Simulation summary

Task: estimate the r2SCAN result for MnFeGa2 (I-4m2).
Answer: cell volume V 107.4 Å³ and number of atoms in the cell 8

Q: What does PBE+D3(BJ) give for rhombohedral SbScSe2Te (R3m)?
A: The volume of the conventional unit cell (hexagonal axes, 15 atoms) is 393.4 Å³.